Calculated properties

Crystal	Symmetry	System	Theory	Remark	Result
rutile-type IrO2(101) on a chalcopyrite CaGeN2(101) substrate	-	-	r2SCAN+rVV10 with HSE06 band edges	this method failed a lab check: a barrier's change between two metals on one substrate	n-type Schottky barrier 2.72 eV; p-type Schottky barrier 1.29 eV
Ba3OsO7	P4/mbm, tetragonal	-	r2SCAN	-	formation energy per atom -2.23 eV per atom
AgCu2PS4	Pmn2_1, orthorhombic	copper vacancy (V_{Cu}), in the growth limit that most favours this defect	r2SCAN with HSE06 band edges	-	energy of formation for net charge 0 with the electron chemical potential at the VBM 0.40 eV; energy of formation for net charge -1 with the electron chemical potential at the VBM 0.51 eV
InSbS	C2/m, monoclinic	holes in the valence band	r2SCAN with spin–orbit coupling	The undoped crystal's own electrons and holes change the coefficient by 10 μV/K or more up to 10¹⁸ per cm³ at 900 K, and the second set's often at heavier doping and lower temperature too. Those values hang on the gap, and on giving electrons and holes the same relaxation time. r2SCAN usually makes a gap too narrow. HSE06 gives these bands a gap of 1.34 eV	Seebeck coefficient at 300 K and a carrier concentration of 1e+18 cm⁻³ 485 uV/K; Seebeck coefficient at 300 K and a carrier concentration of 1e+19 cm⁻³ 290 uV/K; Seebeck coefficient at 300 K and a carrier concentration of 1e+20 cm⁻³ 119 uV/K; Seebeck coefficient at 300 K and a carrier concentration of 1e+21 cm⁻³ 34 uV/K
ScFeGe	P4/nmm, tetragonal	-	r2SCAN	-	formation energy per atom -0.59 eV per atom
Ni0.79Hf0.14Si0.07 glass	-	-	r2SCAN	a learned potential made the glass	material density 10.194 g/cm3; formation energy per atom (E_form) -0.268 eV per atom
V2RuB2	P4/mbm, tetragonal	-	r2SCAN	-	formation energy per atom -0.67 eV per atom
C6H4CuN6O4	C2/m, monoclinic	-	r2SCAN+rVV10	-	calculated energy band gap 1.86 eV
zinc silicon nitride (ZnSiN2)	R3m, rhombohedral	-	PBEsol	-	θ_D from the mean sound velocity 667.5 K
Sc3Ga	Immm	-	r2SCAN	-	CIELAB lightness 77; colour parameter a* -1; b* value 2; C* 3
Y8Bi3AsTe4	R-3m, rhombohedral	-	r2SCAN+rVV10	-	average Bader volume per Y atom 17.1 Å3; average Bader volume per Bi atom 42.7 Å3; average Bader volume per As atom 36.1 Å3; average Bader volume per Te atom 41.6 Å3
rhombohedral trinickel diselenide	R32, rhombohedral	-	r2SCAN	-	rms thermal displacement of Ni atoms parallel to c at 298 K 0.077 Å; rms vibrational amplitude of nickel in a direction perpendicular to c at 298 K 0.079 Å; rms thermal displacement of Se atoms parallel to c at 298 K 0.073 Å; rms vibrational amplitude of selenium in a direction perpendicular to c at 298 K 0.073 Å
K3Sb2	C2/c, monoclinic	121Sb nuclear gamma resonance (NGR) spectrum	r2SCAN+rVV10	-	Sb isomer shift relative to InSb 0.01 mm/s; signed quadrupole coupling constant (QCC) of Sb -11.95 mm/s; EFG tensor eigenvalue V_zz for Sb 27.3 ×10²¹ V/m²; η_Q(Sb) 0.22
Ag2SnSe2S	Cmc2_1, orthorhombic	holes in the valence band	r2SCAN with spin–orbit coupling	The undoped crystal's own electrons and holes change the coefficient by 10 μV/K or more up to 10¹⁸ per cm³ at 300 K, up to 10¹⁹ at 600 K and up to 10²⁰ at 900 K, and the second set's often at heavier doping and lower temperature too. Those values, of which some even have their sign reversed, hang on the gap, and on giving electrons and holes the same relaxation time. r2SCAN usually makes a gap too narrow. HSE06 gives these bands a gap of 0.80 eV	Seebeck coefficient at 600 K and a carrier concentration of 1e+18 cm⁻³ -156 uV/K; Seebeck coefficient at 600 K and a carrier concentration of 1e+19 cm⁻³ 229 uV/K; Seebeck coefficient at 600 K and a carrier concentration of 1e+20 cm⁻³ 292 uV/K; Seebeck coefficient at 600 K and a carrier concentration of 1e+21 cm⁻³ 126 uV/K
Li2CuBr2Cl	Cmc2_1, orthorhombic	-	r2SCAN	-	conduction-band density-of-states effective mass 0.40 m0; effective density of states in the conduction band at 300 K 6.3e+18 per cm³; energy of the next conduction band above the lowest one 1.86 eV; m_h* 8.7 m0; valence-band density-of-states effective mass 13 m0; N_v at 300 K 1.2e+21 per cm³
Ga2SnTe	I-42d	(110) surface, ending in half a plane of Ga2SnTe over Ga2SnTe and Ga2SnTe, from the bulk band edges	r2SCAN+rVV10	-	surface ionization potential (IP) 4.68 eV